HfTiN2 in R-3m by GGA-PBEsol → unit-cell volume (hexagonal axes) 124.8 Å³, number of formula units Z 3
Mn-Ni-Cu compound MnNi$_{4}$Cu$_{3}$ in P4/mmm by PET-OMat-S (machine-learned potential) → unit-cell volume 90.52 Å³, number of formula units Z 1